compound, symmetry, system, functional, remark, result
BeCdGe2P4, I-4, Be vacancy, hybrid DFT (HSE06), further charges may be stable, (0/2-) level relative to the valence band maximum 0.74 eV; (0/2-) level's depth below the conduction band minimum 0.98 eV
Cu3NiSe4, P-43m, -, r2SCAN with spin–orbit coupling, -, Ni orbital moment for magnetization along the a axis 0.073 μB; Ni orbital magnetic moment (spin quantization axis along b) 0.075 μB
fergusonite LaNbO4(110) surface, C2/c, "terminated by La over O, from the bulk band edges", hybrid DFT (HSE06), -, VBM depth below vacuum 6.00 eV
MnSeS, R3m, at 300 K, r2SCAN+rVV10, -, median heat-carrier speed in the most thermally conductive direction 2.4 km s⁻¹; median heat-carrier lifetime in the most thermally conductive direction 21 ps